DFT results

Q: What does optPBE-vdW give for Mn2Rh2CoIrSi2 in P-4m2 (remark: doubtful: it includes the strain energy of another functional's geometry)?
A: The ΔH_mix relative to MnRhCoSi (F-43m) and MnRhIrSi (F-43m) is 2.034 meV/atom.